First-principles data

| Compound | Space group | Method | Result |
|---|---|---|---|
| ordered Ta<sub>0.5</sub>Nb<sub>0.5</sub> | Cmmm, orthorhombic | DFT (PBE) | cell volume V 72.96 Å³; number of atoms in the cell 4 |
| Ga<sub>2</sub>ZnSiAs<sub>4</sub> | I-42m, tetragonal | rVV10 | cell volume V (16 atoms) 373.0 Å³; volume per atom 23.31 Å³ |
| Rb2Mn2FeO4 | C2/c | PBE+U | cell volume V (36 atoms) 612.4 Å³ |
| elemental antimony (Sb) | Im-3m, cubic | DFT (PBE) | cell volume V (2 atoms) 54.09 Å³; volume per atom 27.05 Å³ |
| ZrRbKCl<sub>4</sub>Br<sub>2</sub> | I-4, tetragonal | DFT (r2SCAN) | cell volume V (Z = 2) 556.1 Å³ |
| Au | Fm-3m | DFT (r2SCAN) | cell volume V (4 atoms) 71.25 Å³; volume per atom 17.81 Å³ |
| AlF3 | Pm-3m | r2SCAN+SOC | cell volume V 46.36 Å³; number of formula units Z 1 |
| AmCs<sub>3</sub>F<sub>8</sub> | I4/mmm, tetragonal | DFT (r2SCAN) | cell volume V 524.9 Å³; number of atoms in the cell 24; volume per atom 21.87 Å³ |
| GaCd<sub>2</sub>AgO<sub>4</sub> | P-3m1, trigonal | DFT (r2SCAN) | cell volume V (8 atoms) 112.4 Å³ |
| AlGaSe<sub>3</sub> | Cm, monoclinic | PW91 | cell volume V (20 atoms) 461.3 Å³; volume per atom 23.07 Å³ |
| ordered NaIn<sub>0.5</sub>Al<sub>0.5</sub>Se<sub>2</sub> | I-4, tetragonal | DFT (r2SCAN) | cell volume V (16 atoms) 450.9 Å³ |
| Ta4AlGe | I422 | DFT (PBEsol) | cell volume V (Z = 2) 199.2 Å³ |